First-principles data

With r²SCAN shifted to the HSE06 gap, we obtain for La<sub>2</sub>HgO<sub>4</sub> in C2/m a refractive index n<sub>b</sub> at 589 nm of 2.04, a refractive index for 589 nm light polarised at an angle of 57° to the a-axis of 2.05 and a refractive index at 589 nm at 27° to the c axis of 2.19.
With r²SCAN shifted to the HSE06 gap + spin-orbit coupling, we obtain for anti-Ruddlesden–Popper Ca<sub>4</sub>Bi<sub>2</sub>O a n(E ⊥ c) at 589 nm of 3.41 and a RI at 589 nm (along c) of 3.56.